{"compound": "cubic MnRhCoSi", "space_group": "F-43m", "method": "GGA-PBEsol", "elastic constant C12 [GPa]": 195.3, "elastic constant C44 [GPa]": 118.5, "largest spin moment on one atom [μB]": 3.290, "Poisson's ratio (Hill average)": 0.329, "longitudinal speed of sound in a polycrystal [km/s]": 6.493, "transverse speed of sound in a polycrystal [km/s]": 3.279}
{"compound": "tetragonal CoNiIn2", "space_group": "P4/mmm", "method": "GGA-PBEsol", "elastic constant C12 [GPa]": 120.2, "elastic constant C13 [GPa]": 123.9, "elastic constant C33 [GPa]": 188.8, "elastic constant C44 [GPa]": 78.73, "largest spin moment on one atom [μB]": 0.738, "Poisson's ratio (Hill average)": 0.332}
{"compound": "tetragonal FeRhAl2", "space_group": "P4/mmm", "method": "GGA-PBEsol", "elastic constant C12 [GPa]": 145.1, "elastic constant C13 [GPa]": 133.7, "elastic constant C33 [GPa]": 349.0, "elastic constant C44 [GPa]": 134.8, "largest spin moment on one atom [μB]": 0.403, "Poisson's ratio (Hill average)": 0.255}